Computed values

Calculations on amorphous Zn56Hf24Zr11In9 oxide with r2SCAN+rVV10 (remark: a learned potential made the glass) yield a harmonic heat capacity (100 K) of 0.178 J/(g K), a harmonic heat capacity (150 K) of 0.255 J/(g K), a harmonic heat capacity (200 K) of 0.314 J/(g K), a harmonic heat capacity (250 K) of 0.356 J/(g K), a harmonic heat capacity (300 K) of 0.386 J/(g K) and a harmonic heat capacity (400 K) of 0.424 J/(g K).
Calculations on amorphous Hf60Zr28Si12 oxide with r2SCAN+rVV10 (remark: a learned potential made the glass) yield a harmonic heat capacity (500 K) of 0.392 J/(g K) and a harmonic heat capacity (600 K) of 0.406 J/(g K).
Calculations on amorphous Fe82Co6B12 with r2SCAN (remark: a learned potential made the glass) yield a harmonic heat capacity (500 K) of 0.470 J/(g K) and a harmonic heat capacity (600 K) of 0.477 J/(g K).
With r2SCAN+rVV10, we obtain for amorphous 62.6Al2O3·37.4TiO2 (remark: a learned potential made the glass) a harmonic heat capacity (100 K) of 0.222 J/(g K), a harmonic heat capacity (150 K) of 0.391 J/(g K), a harmonic heat capacity (200 K) of 0.538 J/(g K), a harmonic heat capacity (250 K) of 0.657 J/(g K), a harmonic heat capacity (300 K) of 0.750 J/(g K) and a harmonic heat capacity (400 K) of 0.877 J/(g K).
Calculations on amorphous HfO2 with r2SCAN+rVV10 (remark: a learned potential made the glass) yield a harmonic heat capacity (500 K) of 0.317 J/(g K) and a harmonic heat capacity (600 K) of 0.328 J/(g K).
Calculations on amorphous Hf46La39Ta15 oxide with r2SCAN+rVV10 (remark: a learned potential made the glass) yield a harmonic heat capacity (100 K) of 0.135 J/(g K), a harmonic heat capacity (150 K) of 0.194 J/(g K), a harmonic heat capacity (200 K) of 0.237 J/(g K), a harmonic heat capacity (250 K) of 0.269 J/(g K), a harmonic heat capacity (300 K) of 0.292 J/(g K) and a harmonic heat capacity (400 K) of 0.321 J/(g K).
With r2SCAN+rVV10, we obtain for amorphous C70H30 at 2.675 g/cm³ (remark: a learned potential made the glass; the glass is under strong stress) a harmonic heat capacity (100 K) of 0.0772 J/(g K), a harmonic heat capacity (150 K) of 0.201 J/(g K), a harmonic heat capacity (200 K) of 0.360 J/(g K), a harmonic heat capacity (250 K) of 0.540 J/(g K), a harmonic heat capacity (300 K) of 0.728 J/(g K) and a harmonic heat capacity (400 K) of 1.09 J/(g K).
Calculations on amorphous 53.8In2O3-32.3SiO2-13.8ZnO (mol%) with r2SCAN+rVV10 (remark: a learned potential made the glass) yield a harmonic heat capacity (500 K) of 0.480 J/(g K) and a harmonic heat capacity (600 K) of 0.498 J/(g K).
With r2SCAN+rVV10, we obtain for amorphous Ti75La25 oxide (remark: a learned potential made the glass) a harmonic heat capacity (100 K) of 0.211 J/(g K), a harmonic heat capacity (150 K) of 0.326 J/(g K), a harmonic heat capacity (200 K) of 0.416 J/(g K), a harmonic heat capacity (250 K) of 0.484 J/(g K), a harmonic heat capacity (300 K) of 0.533 J/(g K) and a harmonic heat capacity (400 K) of 0.597 J/(g K).
Calculations on amorphous Al0.52Si0.35Hf0.13O0.696N0.696 with r2SCAN+rVV10 (remark: a learned potential made the glass) yield a harmonic heat capacity (500 K) of 0.715 J/(g K) and a harmonic heat capacity (600 K) of 0.757 J/(g K).
With r2SCAN+rVV10, we obtain for amorphous Ge30Se20S50 (remark: a learned potential made the glass) a harmonic heat capacity (500 K) of 0.446 J/(g K) and a harmonic heat capacity (600 K) of 0.452 J/(g K).
Calculations on amorphous Fe68Co19B13 with r2SCAN (remark: a learned potential made the glass; some cells are partly ordered) yield a harmonic heat capacity (500 K) of 0.470 J/(g K) and a harmonic heat capacity (600 K) of 0.477 J/(g K).
Calculations on amorphous Ge35Sb21Se44 with r2SCAN+rVV10 (remark: a learned potential made the glass) yield a harmonic heat capacity (500 K) of 0.286 J/(g K) and a harmonic heat capacity (600 K) of 0.288 J/(g K).
With r2SCAN+rVV10, we obtain for amorphous Si5B53C26H16 (density 2.004 g/cm³) (remark: a learned potential made the glass) a harmonic heat capacity (100 K) of 0.205 J/(g K), a harmonic heat capacity (150 K) of 0.425 J/(g K), a harmonic heat capacity (200 K) of 0.662 J/(g K), a harmonic heat capacity (250 K) of 0.889 J/(g K), a harmonic heat capacity (300 K) of 1.09 J/(g K) and a harmonic heat capacity (400 K) of 1.41 J/(g K).
With r2SCAN+rVV10, we obtain for amorphous 49.4SiO2-30.1CaO-11.4B2O3-9Al2O3 (mol%) (remark: a learned potential made the glass) a harmonic heat capacity (500 K) of 0.973 J/(g K) and a harmonic heat capacity (600 K) of 1.03 J/(g K).
Calculations on amorphous Si79H21 (density 2.302 g/cm³) with r2SCAN+rVV10 (remark: a learned potential made the glass) yield a harmonic heat capacity (100 K) of 0.304 J/(g K), a harmonic heat capacity (150 K) of 0.472 J/(g K), a harmonic heat capacity (200 K) of 0.609 J/(g K), a harmonic heat capacity (250 K) of 0.711 J/(g K), a harmonic heat capacity (300 K) of 0.784 J/(g K) and a harmonic heat capacity (400 K) of 0.878 J/(g K).
Calculations on amorphous Sb15Se54S31 with r2SCAN+rVV10 (remark: a learned potential made the glass) yield a harmonic heat capacity (500 K) of 0.343 J/(g K) and a harmonic heat capacity (600 K) of 0.346 J/(g K).
Calculations on amorphous Ge49Te11Se40 with r2SCAN+rVV10 (remark: a learned potential made the glass) yield a harmonic heat capacity (100 K) of 0.221 J/(g K), a harmonic heat capacity (150 K) of 0.261 J/(g K), a harmonic heat capacity (200 K) of 0.279 J/(g K), a harmonic heat capacity (250 K) of 0.288 J/(g K), a harmonic heat capacity (300 K) of 0.294 J/(g K) and a harmonic heat capacity (400 K) of 0.299 J/(g K).
Calculations on amorphous Si14As9Te71S6 with r2SCAN+rVV10 (remark: a learned potential made the glass) yield a harmonic heat capacity (500 K) of 0.237 J/(g K) and a harmonic heat capacity (600 K) of 0.238 J/(g K).
With r2SCAN+rVV10, we obtain for amorphous 79ZrO2·21BaO (remark: a learned potential made the glass) a harmonic heat capacity (500 K) of 0.486 J/(g K) and a harmonic heat capacity (600 K) of 0.500 J/(g K).
With r2SCAN+rVV10, we obtain for amorphous 68.1ZnO-22WO3-9.9Ga2O3 (mol%) (remark: a learned potential made the glass) a harmonic heat capacity (100 K) of 0.201 J/(g K), a harmonic heat capacity (150 K) of 0.282 J/(g K), a harmonic heat capacity (200 K) of 0.342 J/(g K), a harmonic heat capacity (250 K) of 0.386 J/(g K), a harmonic heat capacity (300 K) of 0.419 J/(g K) and a harmonic heat capacity (400 K) of 0.463 J/(g K).
With r2SCAN+rVV10, we obtain for amorphous Ge37Sb5Se58 (remark: a learned potential made the glass) a harmonic heat capacity (500 K) of 0.311 J/(g K) and a harmonic heat capacity (600 K) of 0.313 J/(g K).
With r2SCAN, we obtain for amorphous Fe62W5B33 (remark: a learned potential made the glass) a harmonic heat capacity (500 K) of 0.484 J/(g K) and a harmonic heat capacity (600 K) of 0.495 J/(g K).
With r2SCAN+rVV10, we obtain for amorphous Hf42Si24Zr23Al11 oxide (remark: a learned potential made the glass) a harmonic heat capacity (500 K) of 0.463 J/(g K) and a harmonic heat capacity (600 K) of 0.483 J/(g K).
With r2SCAN+rVV10, we obtain for amorphous 29.4Al2O3-52.9HfO2-17.6Ta2O5 (mol%) (remark: a learned potential made the glass) a harmonic heat capacity (100 K) of 0.131 J/(g K), a harmonic heat capacity (150 K) of 0.204 J/(g K), a harmonic heat capacity (200 K) of 0.264 J/(g K), a harmonic heat capacity (250 K) of 0.311 J/(g K), a harmonic heat capacity (300 K) of 0.348 J/(g K) and a harmonic heat capacity (400 K) of 0.396 J/(g K).
Calculations on amorphous 60.8HfO2-13.9Nb2O5-12.7La2O3-12.7TiO2 (mol%) with r2SCAN+rVV10 (remark: a learned potential made the glass) yield a harmonic heat capacity (500 K) of 0.393 J/(g K) and a harmonic heat capacity (600 K) of 0.406 J/(g K).
Calculations on amorphous Ge17S83 with r2SCAN+rVV10 (remark: a learned potential made the glass) yield a harmonic heat capacity (500 K) of 0.608 J/(g K) and a harmonic heat capacity (600 K) of 0.617 J/(g K).
Calculations on amorphous 65.4ZnO-23.5Ga2O3-11.1HfO2 (mol%) with r2SCAN+rVV10 (remark: a learned potential made the glass) yield a harmonic heat capacity (500 K) of 0.524 J/(g K) and a harmonic heat capacity (600 K) of 0.539 J/(g K).
Calculations on amorphous Al48Li35Si17 oxide with r2SCAN+rVV10 (remark: a learned potential made the glass) yield a harmonic heat capacity (500 K) of 1.16 J/(g K) and a harmonic heat capacity (600 K) of 1.22 J/(g K).
Calculations on amorphous Si0.64Mg0.27Ca0.09O1.133N0.338 with r2SCAN+rVV10 (remark: a learned potential made the glass) yield a harmonic heat capacity (100 K) of 0.254 J/(g K), a harmonic heat capacity (150 K) of 0.418 J/(g K), a harmonic heat capacity (200 K) of 0.555 J/(g K), a harmonic heat capacity (250 K) of 0.667 J/(g K), a harmonic heat capacity (300 K) of 0.759 J/(g K) and a harmonic heat capacity (400 K) of 0.892 J/(g K).
Calculations on amorphous 74.3HfO2-9.3Nb2O5-16.4SiO2 (mol%) with r2SCAN+rVV10 (remark: a learned potential made the glass) yield a harmonic heat capacity (100 K) of 0.133 J/(g K), a harmonic heat capacity (150 K) of 0.198 J/(g K), a harmonic heat capacity (200 K) of 0.251 J/(g K), a harmonic heat capacity (250 K) of 0.291 J/(g K), a harmonic heat capacity (300 K) of 0.321 J/(g K) and a harmonic heat capacity (400 K) of 0.361 J/(g K).
Calculations on amorphous Sb18Te52Se30 with r2SCAN+rVV10 (remark: a learned potential made the glass) yield a harmonic heat capacity (500 K) of 0.221 J/(g K) and a harmonic heat capacity (600 K) of 0.221 J/(g K).